Compound	Space group	Method	Result
orthorhombic strontium lutetium oxide	Pnma, No. 62	GW (G0W0 from r2SCAN)	theoretical band gap 6.1 eV
CsCl-type HoHg (100)/tetragonal Ba₂OTe (001) interface	-	r2SCAN+rVV10	shortest distance across 3.18 Å; interface dipole 1.45 eV
tetragonal Mg₂BaSi₂	I4/mmm, No. 139	r²SCAN	nearest neighbours (Si–Si) 2.48 Å; nearest neighbours (Mg–Si) 2.78 Å; nearest neighbours (Ba–Si) 3.51 Å
orthorhombic Au₂O₇Se₂	Pba2, No. 32	r2SCAN+rVV10	non-polar reference's energy above the crystal 316 meV/atom
orthorhombic BiPd₂Ca₆	Immm, No. 71	r²SCAN	states at Fermi level with spin-orbit coupling 0.58 per eV per atom
orthorhombic strontium zincate	Pnma, No. 62	r2SCANh	net moment 0.0 μB/atom
tetragonal ZrSr₂O₂S₂	I4/mmm, No. 139	r²SCAN	r2SCAN gap without the coupling 2.83 eV
La3RuRh	P21/c	r²SCAN	field gradient Vzz (Ru) -9.83 ×10²¹ V/m²; field gradient's asymmetry (Ru) 0.54; quadrupole coupling size (Ru) 109 MHz; highest NQR line (Ru) 31.2 MHz; field gradient Vzz (Rh) 5.16 ×10²¹ V/m²; field gradient's asymmetry (Rh) 0.88